DFT results

Compound, Space group, Functional, Lowest optical phonon at the zone centre (negative if imaginary) [cm⁻¹]
orthorhombic InScSe2, Amm2, GGA-PBEsol, 62.55
tetragonal GeLaPRu2, I4mm, HSE06, 118.2
cubic Ag4AlSc, F-43m, r²SCAN, -47.07
rhombohedral AsO3Sc, R3m, r²SCAN, 181.0
orthorhombic AgSnSr, Imm2, PET-OMAD-S (machine-learned potential), 48.29
cubic AsCsNa2, Fm-3m, AM05, 57.69
cubic NNi8, Fm-3m, r²SCAN, 101.6
trigonal AuIn2Pd, P-3m1, GGA-PBEsol, 93.17